Calculated properties

At the HSE level, tetragonal Fe3RhTa4 in P4/mmm shows a volume of the conventional unit cell (Z = 1) of 121.4 Å³.